First-principles data

Ti2PtSiGe in Pmc2_1, #26 by DFT (PBEsol) -> cell volume 149.6 Å³, number of formula units Z 2, volume per atom 14.96 Å³
Sn4SSeTe6 in Pm, #6 by rev-vdW-DF2 -> unit cell volume 375.2 Å³, number of formula units Z 1, volume per atom 31.27 Å³
MgSn2(BO3)2 in R-3 by r²SCAN+rVV10 -> unit cell volume (hexagonal axes) 444.5 Å³, number of atoms in the cell 33
InAl3P2SbAs in Amm2, #38 by SG4 -> unit cell volume 384.3 Å³, number of formula units Z 2
cotunnite (PbCl2) in Pnma, #62 by DFT (PBEsol) -> volume of the unit cell (12 atoms) 307.2 Å³
MnCo3Pd in Imm2, #44 by DFT (PBEsol) (remark: doubtful) -> volume of the unit cell (10 atoms) 112.3 Å³, volume per atom 11.23 Å³
wurtzite InP in P63mc by DFT (r2SCAN) -> volume of the unit cell 102.9 Å³, number of atoms in the cell 4, volume per atom 25.71 Å³
SiZr2N in Immm, #71 by DFT (r2SCAN) -> unit-cell volume 125.6 Å³, number of formula units Z 2
Ba2LuUO6 in I4/m by r²SCAN+U -> volume of the unit cell 322.4 Å³, number of atoms in the cell 20, volume per atom 16.12 Å³
ZrBe2 in P6/mmm, #191 by DFT (r2SCAN) -> unit-cell volume (3 atoms) 40.98 Å³
GeGa2Se2Te2 in R-3m, #166 by DFT-LDA -> cell volume (hexagonal axes) 483.5 Å³, number of atoms in the cell 21
Cr2Fe in Cmcm, #63 by DFT (r2SCAN) (remark: doubtful) -> unit cell volume 139.3 Å³, number of formula units Z 4, volume per atom 11.61 Å³
CoPS in Pmn21 by PET-OMat-S (machine-learned potential) -> unit cell volume (Z = 2) 81.59 Å³
Tl2PbO2 in Pnma, #62 by r²SCAN+rVV10 -> volume of the conventional unit cell 457.0 Å³, number of formula units Z 4, volume per atom 22.85 Å³
NaGaTe2 in I-42d, #122 by TPSSh -> unit-cell volume (Z = 4) 547.5 Å³
Y5SiTe4 in C2/m by r²SCAN+rVV10 -> volume of the unit cell 565.8 Å³, number of atoms in the cell 20
LaAg in Pm-3m by revPBE -> unit cell volume (2 atoms) 56.98 Å³, volume per atom 28.49 Å³
InGaAlSbAs2 in C2 by MACE-MPA-0 (machine-learned potential) -> volume of the unit cell 657.7 Å³, number of formula units Z 4
tetragonal Zn2TiO4 by r²SCANh -> cell volume V 299.6 Å³, number of atoms in the cell 28
Np2H2IBr3 in P3m1, #156 by r²SCAN+rVV10 -> unit cell volume 198.9 Å³, number of formula units Z 1
AlSiS3 in R-3, #148 by r²SCAN+rVV10 -> volume of the unit cell (hexagonal axes, Z = 6) 576.9 Å³
B1 KCl by PBE+D4 -> unit cell volume (8 atoms) 253.7 Å³, volume per atom 31.71 Å³
SnGeSi in P3m1, #156 by PET-OMAD-S (machine-learned potential) -> unit cell volume (Z = 4) 305.2 Å³
ScAgSiSn in Pmmm, #47 by DFT (PBEsol) -> unit cell volume 74.34 Å³, number of atoms in the cell 4